| formula | space group | functional | result |
|---|---|---|---|
| Cs2CoCl5F | I4mm | DFT (PBEsol) | unit cell volume 494.4 Å³; number of atoms in the cell 18 |
| Be₂ReO₃(CN)₃ | R3 | r2SCAN meta-GGA | unit cell volume (hexagonal axes, 36 atoms) 398.9 Å³; volume per atom 11.08 Å³ |
| Hg₅Se₄Te | R3m | r2SCAN+D3(BJ)-ATM | unit cell volume (hexagonal axes) 909.1 Å³; number of formula units Z 3 |
| Li₃TiCl₆ | P2/m | r2SCAN meta-GGA | unit cell volume (Z = 2) 403.4 Å³ |
| Sc2NiAg | Fm-3m | DFT (PBEsol) | unit cell volume (Z = 4) 277.1 Å³; volume per atom 17.32 Å³ |
| InBAl₂P₄ | P3m1 | PBE+D3(BJ) | unit cell volume (8 atoms) 153.8 Å³ |
| Hg(NO₃)₂ | Ccce | r2SCAN+D4 | unit cell volume (Z = 4) 393.5 Å³ |
| Zn₄CdS₄Se | I-4 | SevenNet-0+D3(BJ) (machine-learned potential) | unit cell volume 422.8 Å³; number of formula units Z 2 |
| Li₃Hg₂In₃SeS₇ | P1 | DFT (PBEsol) | unit cell volume 376.2 Å³; number of formula units Z 1 |
| Y₆BiTe₅ | C2/m | r2SCAN+rVV10 | unit cell volume (24 atoms) 702.7 Å³ |
| CsCd₂Se₃ | P4₁2₁2 | r2SCAN+rVV10 | unit cell volume 1541 Å³; number of formula units Z 8; volume per atom 32.11 Å³ |
| GaAlP₂ | P-4m2 | DFT (PBEsol) | unit cell volume 81.16 Å³; number of atoms in the cell 4 |
| LaAuCdAs2 | P3m1 | r2SCAN meta-GGA | unit cell volume (5 atoms) 123.6 Å³ |
| Cs₃Gd₂I₉ | P6₃/mmc | r2SCAN+rVV10 | unit cell volume (28 atoms) 1289 Å³; volume per atom 46.05 Å³ |
| WPt5 | P-62m | DFT (PBEsol) | unit cell volume (6 atoms) 90.26 Å³ |
| Cs₂NaSbSe₄ | I-42m | LDA+SOC | unit cell volume 513.4 Å³; number of atoms in the cell 16; volume per atom 32.09 Å³ |
| ZrP₂ (zirconium diphosphide) | P6/mmm | DFT (PBEsol) | unit cell volume 47.80 Å³; number of formula units Z 1; volume per atom 15.93 Å³ |
| NiSi (nickel monosilicide) | P4/nmm | SevenNet-l3i5 (machine-learned potential) | unit cell volume 46.65 Å³; number of formula units Z 2 |
| Ca2HfTi3Ir4 | C222 | r2SCAN meta-GGA | unit cell volume 401.0 Å³; number of formula units Z 2; volume per atom 20.05 Å³ |
| paraelectric antimony sulphoiodide | Pnma | LAK | unit cell volume 403.2 Å³; number of formula units Z 4 |
| Gd5Si3 | P63/mcm | r2SCAN meta-GGA | unit cell volume 409.0 Å³; number of formula units Z 2 |
| FeRhAs₄ | P2/m | r2SCAN meta-GGA | unit cell volume 97.92 Å³; number of atoms in the cell 6 |
| Mg₅Ga | R32 | LAK | unit cell volume (hexagonal axes, Z = 3) 379.1 Å³ |
| BaRu₂O₆ | P-31m | DFT (PBEsol) | unit cell volume (Z = 1) 130.7 Å³ |
| KAgRbIrH₆ | F-43m | r2SCAN meta-GGA | unit cell volume 549.3 Å³; number of atoms in the cell 40 |
| NbCrSn₄ | F222 | DFT (PBEsol) | unit cell volume 983.5 Å³; number of formula units Z 8 |
| Ni₅Ge₂Si₃ | C2/m | DFT (PBEsol) | unit cell volume 249.0 Å³; number of atoms in the cell 20; volume per atom 12.45 Å³ |
| CaNi₂InZn₂ | P-3m1 | vdW-DF2 | unit cell volume 116.5 Å³; number of formula units Z 1 |
| Heusler ScAg₂In | - | r2SCAN meta-GGA | unit cell volume (Z = 4) 306.1 Å³ |
| In₃Al₂Sb₂As₃ | Imm2 | N12 | unit cell volume 561.4 Å³; number of formula units Z 2 |
| cubic sodium tetraselenoantimonate | I-43m | MACE-MPA-0 (machine-learned potential) | unit cell volume (Z = 2) 437.3 Å³; volume per atom 27.33 Å³ |
| rhombohedral boron nitride | - | GFN1-xTB (tight binding) | unit cell volume (hexagonal axes) 55.47 Å³; number of atoms in the cell 6 |